TlCu3Br8 in Pm, no. 6 by r2SCAN+U+rVV10 => energy above the convex hull 69 meV per atom, density of states at the Fermi level 0.35 per eV per atom, Sommerfeld constant without mass enhancement 10.0 mJ/(mol K²), D_calc 5.31 g/cm3, ΔHf (incl. SOC) -0.442 eV per atom
MgIn in I41/amd by r²SCAN => energy above the convex hull 21 meV per atom, E_coh 2.17 eV per atom, density of states at the Fermi level 0.38 per eV per atom, Sommerfeld constant without mass enhancement 1.78 mJ/(mol K²), D_calc 5.02 g/cm3